Calculated properties

[DFT-r2SCAN] BaCuSn₄ (Cmcm, no. 63): Fermi-level DOS including spin-orbit effects = 0.41 per eV per atom
[DFT-r2SCAN] Sr₂Eu₂SnF₁₀ (I4/mmm, no. 139): Eu–F nearest-neighbor distance = 2.50 angstrom, Sr–F nearest-neighbor distance = 2.51 angstrom, Sn–F nearest-neighbor distance = 2.53 angstrom
[DFT-r2SCAN] beta-Si3N4 (P63/m), Ge on Si's site next to interstitial H: metastable (+1/0) CTL above the VBM = 2.91 eV, metastable (0/-1) CTL above the VBM = 1.73 eV, metastable (-1/-2) CTL above the VBM = 5.07 eV
[DFT-r2SCAN] TmIrSn (P-62m, no. 189): elastic constant C11 = 213 GPa, elastic constant C12 = 98.9 GPa, elastic constant C13 = 117 GPa, elastic constant C33 = 144 GPa, elastic constant C44 = 63.7 GPa
[r2SCAN+rVV10 shifted to the HSE06 gap] PbMgSn₂Br₈ (P2/m, no. 10): long-wavelength index of refraction = 2.22, ε_inf = 4.91, real refractive index (589 nm) = 2.36, static electronic birefringence = 0.029, refractive-index anisotropy at 589 nm = 0.015, V-number = 11
[DFT-HSE06] InNbO₂F₂ (Pna2₁, no. 33): formation energy = -2.52 eV/atom
[DFT-r2SCAN] Na2Mg2FeH8 (Pbam), (010) surface, ending in H over NaH: mean in-plane tensile surface stress = 0.5 N/m
[r2SCAN+U] Cs7Co4F15 (P21/c): magnetic moment per atom = 0.00 Bohr magnetons per atom
[r2SCAN+rVV10] Sb₃AsSe₆ (P2₁/m, no. 11), (1 0 -2)-oriented surface, terminated by Se over Se and SbAsSe₃, from the bulk band edges: conduction band minimum below the vacuum level = 4.77 eV
[r2SCAN+rVV10] C₁₄H₁₄CoO₇ (C2/c, no. 15): formation energy = -0.49 eV/atom
[DFT-r2SCAN] TbDy₂Pd (Pnma, no. 62) (remark: 4f moments left out): largest site-resolved magnetic moment = 0.06 μB, Js = 0.06 T, magnitude of the spin polarization at the Fermi level = 4 %
[DFT-r2SCAN] Sr2AgAu4Al3 (P-4m2): Bader volume averaged over Sr sites = 18.9 Å3, Bader volume averaged over Ag sites = 21.1 Å3, Bader volume averaged over Au sites = 31.6 Å3, Bader volume averaged over Al sites = 10.8 Å3
[PBEsol+U] Ba₃IrO₆ (C2/m, no. 12): static dielectric constant ε0 = 22.5
[DFT-r2SCAN] U₂ZrS₅ (Pnma, no. 62): U spin moment magnitude (with SOC) = 2.42 μB, total spin moment M_spin with spin–orbit coupling (SOC) = 5.73 μB per formula unit
[r2SCAN + spin-orbit coupling] Zr₂Co₂Pt (P4/mbm, no. 127): magnetic anisotropy energy density = -1.18 MJ/m³, magnetic anisotropy energy (MAE) = -0.29 meV per magnetic atom, spin-only saturation magnetization μ₀M_s = 0.22 T
[LAK] CaCuTeF (P4/nmm, no. 129): atomic volume = 19.5 Å³ per atom
[r2SCAN with HSE06 band edges] SrGa₂O₄ (P2₁/c, no. 14), point defect La_Sr, 4e site at (0.46, 0.74, 0.15), most favorable growth conditions for the defect: ΔEf(q = +1) with the Fermi energy at the VBM = -3.41 eV, ΔEf(q = 0) with the Fermi energy at the VBM = 1.47 eV
[r2SCAN+U] Li₂CoTi₃(PO₄)₆ (R3, no. 146) (remark: the magnetic order is undecided): magnetic moment per atom = 0.14 Bohr magnetons per atom
[DFT-HSE06] BaSm₂PtO₅ (P4/mbm, no. 127), (1 0 0)-oriented surface, terminated by Sm over 2 O, from the bulk band edges (remark: The ionisation energy lies outside the usual range, so it may be wrong; 4f levels left out): conduction band minimum below the vacuum level = -1.86 eV
[DFT-r2SCAN] YCu₂Zn₂ (I4/mmm, no. 139): reflectance (λ = 450 nm) = 44 %, reflectance (λ = 550 nm) = 74 %, reflectance (λ = 633 nm) = 80 %, reflectance (λ = 650 nm) = 81 %
[r2SCAN+rVV10] LaAuTe (P4/nmm): G-modulus = 9.9 GPa, modulus of elasticity = 28.2 GPa, Poisson's ratio ν = 0.43, calculated density = 8.92 g cm⁻³, bulk modulus under hydrostatic loading = 64.2 GPa, universal anisotropic index = 14
[rev-vdW-DF2] Pb₂NbO₂(SeO₃)₂Cl (P2₁, no. 4): calculated band gap Eg = 2.41 eV; vs lab value: Pb2NbO2(SeO3)2Cl (monoclinic): band gap = 3.67 eV
[DFT-r2SCAN] BaPd2Ga (P63/mmc): CIELAB lightness L* = 74, colour parameter a* = 5, CIELAB b* (+ yellow, − blue) = 2, metric chroma C*ab = 5
[DFT (LDA)] V3Te (Pm-3m): atomic volume = 14.3 Å³ per atom